[PBEsol] Ga3PAsSb (C2221): volume of the unit cell = 563.8 Å³, number of formula units Z = 4
[PBE] tetragonal ordered Sn0.75Ge0.25O2 (I-42m, tetragonal): conventional cell volume = 271.3 Å³, number of atoms in the cell = 24, volume per atom = 11.31 Å³
[PBE] tetragonal BaHCl (P4/nmm, tetragonal): unit cell volume (6 atoms) = 142.6 Å³
[r2SCAN] hexagonal Zr5ZnSn3 (P6_3/mcm, hexagonal): volume of the unit cell (18 atoms) = 383.8 Å³, volume per atom = 21.32 Å³
[r2SCAN] DyPdSb (P63mc): cell volume V = 134.4 Å³, number of formula units Z = 2
[CHGNet 0.3.0 (machine-learned potential)] orthorhombic Ta2GeTe (Imm2, orthorhombic) (remark: doubtful: it relaxed to a cell whose proportions differ from the given one's by over 8%): unit cell volume (8 atoms) = 164.8 Å³
[r2SCAN+rVV10] monoclinic Ba4PSe2Br (P2/m, monoclinic): volume of the unit cell = 289.4 Å³, number of formula units Z = 1
[PBE+D3(BJ)] trigonal WSeTe (P-3m1, trigonal): unit cell volume = 263.8 Å³, number of atoms in the cell = 12
[r2SCAN+rVV10] Hf4C3O (Cmmm): unit cell volume (Z = 2) = 195.5 Å³
[r2SCAN] full-Heusler Fe2NbGa: unit cell volume (16 atoms) = 216.5 Å³
[PBEsol] tetragonal ordered Ca0.5Ba0.5ZrO3 (P4/mmm, tetragonal): volume of the unit cell (10 atoms) = 142.4 Å³
[PET-OMAD-S (machine-learned potential)] monoclinic AlBP2 (C2/m, monoclinic): unit cell volume (Z = 4) = 248.1 Å³
[PBEsol] monoclinic In2GaAlAs4 (Cm, monoclinic): volume of the unit cell = 406.3 Å³, number of formula units Z = 2
[HSE06] rhombohedral Bi2Ga2AlSb5 (R3m, rhombohedral): unit cell volume (hexagonal axes, 30 atoms) = 1033 Å³
[PET-OMat-S (machine-learned potential)] CsGdSe2 (R-3m): volume of the conventional unit cell (hexagonal axes, Z = 3) = 406.3 Å³
[r2SCAN+U] tetragonal CuVF6 (P4/mmm, tetragonal): volume of the unit cell (Z = 1) = 121.4 Å³